Crystal, Symmetry, System, Method, Remark, Result
IrNiFe2, No. 47, -, r²SCAN, -, worst-axis ρ_0λ 32.4 ×10⁻¹⁶ Ω m²
double perovskite TaScBa2O6, No. 225, Vac(Ba), r2SCAN with HSE06 band edges, further charges may be stable, ZPL (e⁻ capture at q = -1) 4.09 eV; relaxation energy for electron capture in charge state -1 1.06 eV; average phonon energy for electron capture in charge state -1 52 meV; lower bound on the electron–phonon coupling strength (Huang–Rhys S) for electron capture at defect charge -1 20.3; classical electron capture barrier ΔE_b (initial charge -1) 2.15 eV; emission maximum assuming radiative electron capture by a center of charge -1 3.02 eV
K4P21I, No. 63, -, r2SCAN+rVV10 shifted to the HSE06 gap, -, index of refraction for a-polarized light (589 nm) 2.89; refractive index n along [010] at λ = 589 nm 2.61; index of refraction along c at a wavelength of 589 nm 2.69
HfMoSn2Se8, C2/m, "sheet, 2 layers", rVV10, not the ground state, calculated electronic band gap 0.00 eV